Simulation summary

Task: estimate the r2SCAN result for orthorhombic Sb$_{2}$S$_{3}$.
Answer: formation energy -0.30 eV per atom
Experiment gives Sb2S3 (Pnma) a formation enthalpy of -34.656 kcal/mol (antimonite, 298 K).

Task: estimate the r2SCAN+rVV10 result for ThMnPo3 (Cmcm).
Answer: formation energy -0.77 eV per atom